{"compound": "BaRhAl intermetallic", "space_group": "Pnma", "method": "r2SCAN", "remark": "metallic, and in good metals electrons carry most of the heat", "ratio of bulk to shear moduli (K/G)": 1.88, "longitudinal sound velocity [km/s]": 3.04, "transverse acoustic velocity [km/s]": 1.70, "average sound velocity [km/s]": 1.89, "Debye temperature (ΘD) [K]": 190, "κph,min [W m-1 K-1]": 0.41}
{"compound": "Pt3Bi2Se2 (platinum bismuth selenide)", "space_group": "I213", "method": "r2SCAN", "remark": "metallic, and in good metals electrons carry most of the heat", "ratio of bulk to shear moduli (K/G)": 5.39, "longitudinal sound velocity [km/s]": 2.83, "transverse acoustic velocity [km/s]": 1.09, "average sound velocity [km/s]": 1.24, "Debye temperature (ΘD) [K]": 130, "κph,min [W m-1 K-1]": 0.35}
{"compound": "BaMgZn intermetallic", "space_group": "P-62m", "method": "r2SCAN", "remark": "metallic, and in good metals electrons carry most of the heat", "ratio of bulk to shear moduli (K/G)": 2.53, "longitudinal sound velocity [km/s]": 3.05, "transverse acoustic velocity [km/s]": 1.55, "average sound velocity [km/s]": 1.74, "Debye temperature (ΘD) [K]": 165, "κph,min [W m-1 K-1]": 0.35}
{"compound": "Cr4GeSe8", "space_group": "F-43m", "method": "r2SCAN", "remark": "metallic, and in good metals electrons carry most of the heat", "ratio of bulk to shear moduli (K/G)": 1.96, "longitudinal sound velocity [km/s]": 4.15, "transverse acoustic velocity [km/s]": 2.29, "average sound velocity [km/s]": 2.55, "Debye temperature (ΘD) [K]": 270, "κph,min [W m-1 K-1]": 0.61}